DFT results

MACE-MPA-0 (machine-learned potential) predicts that InB2 [P6/mmm] (remark: doubtful: it relaxed to a cell whose proportions differ from the given one's by over 8%) has a unit-cell volume of 36.26 Å³, a number of atoms in the cell of 3 and a volume per atom of 12.09 Å³.
MACE-MPA-0 (machine-learned potential) gives Ba2SiSe3S [P21] a unit-cell volume (Z = 2) of 431.9 Å³.
DFT (r2SCAN) predicts that vanadium ferrite [Imm2] has a unit-cell volume (Z = 4) of 293.4 Å³.
r2SCAN0 gives gamma-CsPbI3 [Pnma] a unit-cell volume (20 atoms) of 968.6 Å³ and a volume per atom of 48.43 Å³.
DFT-PBEsol gives V2C [P-3m1] a unit-cell volume (3 atoms) of 31.71 Å³.
DFT (r2SCAN) gives Pd5AuAs [P4/mmm] a unit-cell volume of 112.2 Å³, a number of formula units Z of 1 and a volume per atom of 16.02 Å³.
DFT-PBE predicts that Ti2Nb4Fe7 [R-3m] has a unit-cell volume (hexagonal axes) of 540.5 Å³, a number of formula units Z of 3 and a volume per atom of 13.86 Å³.
MACE-MPA-0 (machine-learned potential) predicts that Ag3SbSe3Te [R3m] has a unit-cell volume (hexagonal axes) of 816.1 Å³ and a number of atoms in the cell of 24.
AM05 gives Sr2YLaIr [P4/mmm] a unit-cell volume (Z = 1) of 188.2 Å³.
DFT (r2SCAN) gives MgCdZn2Se2S2 [C2] a unit-cell volume of 372.8 Å³ and a number of formula units Z of 2.
DFT-PBEsol gives KAg2PS4 [I-42m] a unit-cell volume of 350.3 Å³ and a number of atoms in the cell of 16.
r2SCAN+rVV10 gives KCd5Cl11 [C2/m] a unit-cell volume of 893.2 Å³, a number of atoms in the cell of 34 and a volume per atom of 26.27 Å³.
DFT (r2SCAN) gives LiAl2VN4 [Pmn21] a unit-cell volume (16 atoms) of 170.9 Å³.
DFT-PBEsol gives CsRbMgH4 [Cmcm] a unit-cell volume (28 atoms) of 502.2 Å³.
r2SCAN+rVV10 gives Ba4PtAu [C2/m] a unit-cell volume of 559.4 Å³ and a number of formula units Z of 2.
r2SCAN+D3(BJ) predicts that Zr2TiPtSe8 [P2/m] has a unit-cell volume (12 atoms) of 283.2 Å³ and a volume per atom of 23.60 Å³.
r2SCAN+rVV10 predicts that RuI2Br [Ama2] has a unit-cell volume of 496.5 Å³ and a number of formula units Z of 4.
PET-OMAD-S (machine-learned potential) gives sulphur dioxide [P43212] a unit-cell volume (12 atoms) of 251.1 Å³.
r2SCAN+rVV10 predicts that marcasite-type RuAs2 [Pnnm] has a unit-cell volume (Z = 2) of 100.5 Å³.
vdW-DF-cx predicts that Sr2SBr2 [R-3m] has a unit-cell volume (hexagonal axes, 15 atoms) of 487.0 Å³ and a volume per atom of 32.46 Å³.
DFT (r2SCAN) predicts that CsKFe2Se4 [C2] has a unit-cell volume (16 atoms) of 496.2 Å³.
r2SCAN+rVV10 predicts that Cu2ZnSnO4 [Pbcn] has a unit-cell volume of 392.0 Å³, a number of formula units Z of 4 and a volume per atom of 12.25 Å³.
DFT (r2SCAN) predicts that BaIn2Se4 [Cccm] has a unit-cell volume of 899.4 Å³ and a number of formula units Z of 4.
DFT (r2SCAN) predicts that AlIn5P2As3Sb [Pm] has a unit-cell volume (12 atoms) of 329.7 Å³.
DFT (r2SCAN) predicts that Ti4N3S [P63/mmc] has a unit-cell volume of 171.4 Å³, a number of atoms in the cell of 16 and a volume per atom of 10.71 Å³.
revTPSS predicts that 3R-silver gallium oxide has a unit-cell volume (hexagonal axes) of 145.1 Å³ and a number of atoms in the cell of 12.
r2SCAN+SOC gives Nb2Pt [I4/mcm] a unit-cell volume (Z = 4) of 212.3 Å³.
SevenNet-l3i5 (machine-learned potential) gives HfMnAu4 [C2/m] a unit-cell volume of 217.7 Å³ and a number of atoms in the cell of 12.
HSE03 gives NbV3O10 [P1] a unit-cell volume (14 atoms) of 265.3 Å³ and a volume per atom of 18.95 Å³.
DFT-PBEsol gives YSc4N5 [I4/m] a unit-cell volume (20 atoms) of 236.8 Å³.
DFT (r2SCAN) predicts that Y2Co2Ge3 [Cmcm] has a unit-cell volume (28 atoms) of 497.8 Å³.
WC predicts that Au2ZrP2 [P-3m1] has a unit-cell volume (Z = 1) of 90.19 Å³.